DFT results

We ran r²SCAN on ScRhO3 (Pnma) and found that its magnetic moment is 0.00 μB/atom. When InZnGaAl2 (I4mm) is calculated with r²SCAN, the formation energy is 0.06 eV/atom. We ran r2SCAN+rVV10 on orthorhombic GeAsSe(001) on top of rhombohedral gallium oxide (01-12) and found that its work of separation is 0.527 J/m², its shortest distance across is 2.74 Å and its interface dipole is -0.936 eV. We ran PET-MAD, harmonic, on a structure that the potential relaxed and DFT didn't on GeSb2Se6 (No. 2) and found that its lowest optical phonon at Γ (negative if imaginary) by a learned potential is 19 cm⁻¹, its highest phonon at Γ without the LO shift by a learned potential is 284 cm⁻¹, its lowest phonon among the waves that double the cell (negative if imaginary) by a learned potential is 8 cm⁻¹, its most imaginary phonon (negative, or 0 if there is none) by a learned potential is 0 cm⁻¹, its top of the phonon spectrum by a learned potential is 285 cm⁻¹ and its mean phonon frequency by a learned potential is 126 cm⁻¹. We ran HSE06 on Bi2Sb2TeSe5 (No. 10) and found that its theoretical band gap is 0.71 eV. We ran r²SCAN on La2GdMg3Pt2Au (Amm2) and found that its theoretical band gap is 0.00 eV. When an As-on-P antisite in CdSiAsP (No. 9) (Δμ at the growth limit of lowest defect ΔHf) is calculated with r2SCAN with HSE06 band edges, the formation energy with Fermi level in mid gap is 0.02 eV. We ran HSE06 on Ba3MnN4 (No. 61) and found that its theoretical least direct gap is 1.06 eV.